Simulation summary

SevenNet-0 (machine-learned potential) predicts that CaZnGe [P63/mmc] has a unit cell volume (6 atoms) of 132.4 Å³ and a volume per atom of 22.06 Å³.
PBEsol gives TlTaF₆ [Fm3̄m] a volume of the unit cell (32 atoms) of 821.9 Å³.
PBE+D3(BJ) predicts that Ga₂SeS [P3̄m1] has a cell volume of 184.2 Å³, a number of formula units Z of 2 and a volume per atom of 23.02 Å³.
PET-OMat-S (machine-learned potential) predicts that CdAu5P [P4/mmm] has a unit cell volume of 130.3 Å³ and a number of formula units Z of 1.
PBE gives MgRhP2 [R3m] a unit cell volume (hexagonal axes, Z = 3) of 251.1 Å³.
rMS-RPBEl gives Pd₂Al₃ [P6₃/mmc] a unit cell volume (Z = 2) of 171.1 Å³.
r2SCAN gives SrPb [Cmcm] a conventional cell volume (Z = 4) of 292.5 Å³ and a volume per atom of 36.56 Å³.
PBEsol predicts that GaAlO3 [R32] has a unit cell volume (hexagonal axes) of 274.4 Å³, a number of atoms in the cell of 30 and a volume per atom of 9.146 Å³.
r2SCAN gives Sr₂AgAl₄Si₃ [P4̄m2] a cell volume (10 atoms) of 207.8 Å³.
rev-vdW-DF2 predicts that WMoO₆ [P2₁/m] has a volume of the unit cell of 203.9 Å³ and a number of formula units Z of 2.
r2SCAN+rVV10 predicts that KTlWSe4 [P21/m] has a cell volume (Z = 2) of 433.6 Å³.
MACE-MPA-0 (machine-learned potential) gives Gd2SbO2 [I4/mmm] a cell volume V of 204.1 Å³ and a number of atoms in the cell of 10.
r2SCAN gives Ca₂Ag₃Pb [P6/mmm] a cell volume V of 296.2 Å³ and a number of atoms in the cell of 12.
PET-MAD-S 1.6 (machine-learned potential) predicts that Y₅N [C2/m] has a volume of the unit cell of 326.5 Å³, a number of formula units Z of 2 and a volume per atom of 27.21 Å³.
vdW-DF-C09 gives SnGeS₂ [Pmc2₁] a unit-cell volume of 175.6 Å³ and a number of formula units Z of 2.
SevenNet-0 (machine-learned potential) gives orthorhombic PVO₄ [Cmcm] (remark: not the ground state) a unit cell volume of 271.3 Å³ and a number of formula units Z of 4.